| compound | space group | method | depth of the other spin channel's band edge below the valence band maximum [eV] | onset of opposite-spin states above the bottom of the conduction band [eV] |
|---|---|---|---|---|
| K2BiF8 | C2/m | DFT (r2SCAN) | 0.47 | 0.07 |